First-principles data

BaIrB in Cmce by DFT (r2SCAN) -> energy above the ground-state hull 0.0 meV per atom, E_coh 5.65 eV per atom, DOS(E_F) 0.34 per eV per atom, unrenormalised electronic heat capacity coefficient 2.43 mJ/(mol K²), theoretical density 8.74 g/cc, formation energy with SOC -0.519 eV per atom
PtTeS in C2/m by r2SCAN+rVV10 -> energy above the ground-state hull 36 meV per atom, E_coh 4.30 eV per atom, DOS(E_F) 0.19 per eV per atom, unrenormalised electronic heat capacity coefficient 1.32 mJ/(mol K²), theoretical density 9.08 g/cc, formation energy with SOC -0.386 eV per atom
Sn₅SrTe₇ in Cmcm by r2SCAN+rVV10 -> energy above the ground-state hull 28 meV per atom, E_coh 3.34 eV per atom, DOS(E_F) 0.48 per eV per atom, unrenormalised electronic heat capacity coefficient 14.6 mJ/(mol K²), theoretical density 6.19 g/cc, formation energy with SOC -0.502 eV per atom
PbHgNa₂ in Cmcm by DFT (r2SCAN) -> energy above the ground-state hull 24 meV per atom, E_coh 1.60 eV per atom, DOS(E_F) 0.22 per eV per atom, unrenormalised electronic heat capacity coefficient 2.04 mJ/(mol K²), theoretical density 6.55 g/cc, formation energy with SOC -0.277 eV per atom